First-principles data

With r²SCAN, we obtain for ScZrRuIn (space group P4mm) an E_above_hull of 43 meV atom⁻¹, an atomization energy per atom of 5.20 eV per atom, a total DOS at the Fermi energy of 0.08 per eV per atom, a Sommerfeld parameter γ from the bare DOS at EF of 0.76 mJ/(mol K²) and a density of 7.49 g/cc.
Calculations on tetragonal Rh₄Pt₂In₂B (space group #139) with r²SCAN yield an E_above_hull of 0.0 meV atom⁻¹, an atomization energy per atom of 5.34 eV per atom, a total DOS at the Fermi energy of 0.81 per eV per atom, a Sommerfeld parameter γ from the bare DOS at EF of 17.19 mJ/(mol K²), a density of 13.14 g/cc and a formation energy with SOC of -0.431 eV per atom.
With r²SCAN, we obtain for ScMgTi2N (space group P4/mmm) an E_above_hull of 96 meV atom⁻¹, an atomization energy per atom of 4.77 eV per atom, a total DOS at the Fermi energy of 0.43 per eV per atom, a Sommerfeld parameter γ from the bare DOS at EF of 5.00 mJ/(mol K²) and a density of 3.77 g/cc.
With r²SCAN, we obtain for monoclinic Sc₄Ta₂In₃N₃ (space group #15) an E_above_hull of 72 meV atom⁻¹, an atomization energy per atom of 5.62 eV per atom, a total DOS at the Fermi energy of 0.25 per eV per atom, a Sommerfeld parameter γ from the bare DOS at EF of 7.0 mJ/(mol K²), a density of 7.89 g/cc and a formation energy with SOC of -1.152 eV per atom.
Calculations on orthorhombic V₂MoMnB₄ (space group #25) with r²SCAN yield an E_above_hull of 22 meV atom⁻¹, an atomization energy per atom of 6.06 eV per atom, a total DOS at the Fermi energy of 0.33 per eV per atom, a Sommerfeld parameter γ from the bare DOS at EF of 6.16 mJ/(mol K²) and a density of 6.64 g/cc.
Calculations on monoclinic Tl₃Cu₂CrF₉ (space group #12) with r2SCAN+U yield an E_above_hull of 31 meV atom⁻¹, a total DOS at the Fermi energy of 0.08 per eV per atom, a Sommerfeld parameter γ from the bare DOS at EF of 2.9 mJ/(mol K²), a density of 7.32 g/cc and a formation energy with SOC of -2.120 eV per atom.
With r²SCAN, we obtain for hexagonal Ti₄C₂PS (space group #187) an E_above_hull of 11 meV atom⁻¹, an atomization energy per atom of 6.31 eV per atom, a total DOS at the Fermi energy of 0.40 per eV per atom, a Sommerfeld parameter γ from the bare DOS at EF of 7.52 mJ/(mol K²) and a density of 4.62 g/cc.
Calculations on CaPuBr4 (space group C2/m) with r2SCAN+rVV10 yield an E_above_hull of 35 meV atom⁻¹, an atomization energy per atom of 4.00 eV per atom, a total DOS at the Fermi energy of 0.07 per eV per atom, a Sommerfeld parameter γ from the bare DOS at EF of 0.96 mJ/(mol K²), a density of 5.05 g/cc and a formation energy with SOC of -1.963 eV per atom.
Calculations on ZrGeAs (space group P4/nmm) with r²SCAN yield an E_above_hull of 73 meV atom⁻¹, an atomization energy per atom of 4.96 eV per atom, a total DOS at the Fermi energy of 0.30 per eV per atom, a Sommerfeld parameter γ from the bare DOS at EF of 2.16 mJ/(mol K²) and a density of 6.98 g/cc.
With r²SCAN, we obtain for orthorhombic Y₂Al₃Si₄ (space group #64) an E_above_hull of 74 meV atom⁻¹, an atomization energy per atom of 4.57 eV per atom, a total DOS at the Fermi energy of 0.27 per eV per atom, a Sommerfeld parameter γ from the bare DOS at EF of 5.85 mJ/(mol K²) and a density of 3.76 g/cc.
With r²SCAN, we obtain for Ca2Ni5Sb3 (space group Cmc21) an E_above_hull of 67 meV atom⁻¹, an atomization energy per atom of 3.94 eV per atom, a total DOS at the Fermi energy of 0.52 per eV per atom, a Sommerfeld parameter γ from the bare DOS at EF of 12.2 mJ/(mol K²), a density of 6.85 g/cc and a formation energy with SOC of -0.430 eV per atom.
With r²SCAN, we obtain for tetragonal Cu₂ZnAlS₄ (space group #121) an E_above_hull of 17 meV atom⁻¹, an atomization energy per atom of 3.87 eV per atom, a total DOS at the Fermi energy of 0.52 per eV per atom, a Sommerfeld parameter γ from the bare DOS at EF of 9.84 mJ/(mol K²) and a density of 3.91 g/cc.